{"formula": "(100) SrIrSi surface", "sg": "P4/nmm", "case": "12.2 Å thick", "xc": "DFT-LDA", "remark": "doubtful: it includes the strain energy of another functional's geometry", "surface energy per unit area [J/m2]": 1.27}